Computed values

RbNaBe2F6 (C2/m)
functional: DFT (r2SCAN)
total spin moment: 0.00 μB per formula unit

inverse spinel NFO (Imma)
functional: DFT (PBEsol)
net moment per formula unit: 1.92 μB

Mn7Ni6Ga13 (R-3m)
functional: DFT (PBE)
remark: another spin order may be lower
magnetic moment: 19.03 μB per formula unit

URuSb2 (P4/nmm)
functional: DFT-LDA
remark: other calculations of this phase find no net moment
net moment per formula unit: 1.05 μB

CoTi2WN5 (Cmc21)
functional: DFT (r2SCAN)
net moment per formula unit: 0.00 μB

PbZrO4 (I41/a)
functional: PBE0
total spin moment per formula unit: 0.00 μB

Ta2VPd9 (P-3m1)
functional: hybrid DFT (HSE06)
remark: another spin order may be lower
net moment per formula unit: 3.09 μB

Cs9GdTe6 (I-4)
functional: DFT (PBE)
total spin moment: 7.00 μB/formula unit

Sr2SmIn (Fm-3m)
functional: WC
remark: another spin order may be lower
net magnetic moment: 6.68 μB/formula unit

Y3Co2Zn (P4/mmm)
functional: mBEEF
remark: another spin order may be lower
total spin moment per formula unit: 1.10 μB

Zr4Zn3 (P6/mmm)
functional: DFT (r2SCAN)
total magnetic moment: 0.00 μB/formula unit

CsCdAuS2 (Cmme)
functional: DFT (r2SCAN)
magnetic moment per formula unit: 0.00 μB

Li6Sn (R-3m)
functional: DFT (PBE)
net magnetic moment per f.u.: 0.00 μ_B

NiPt2Zn (Cmmm)
functional: DFT (r2SCAN)
total magnetic moment: 1.1 μB/formula unit

KTiSe2 (R3m)
functional: DFT-LDA
remark: another spin order may be lower
total spin moment per formula unit: 0.74 μB

copper(I) tetrathiophosphate (I-42m)
functional: HSEsol
net magnetic moment: 0.00 μB per formula unit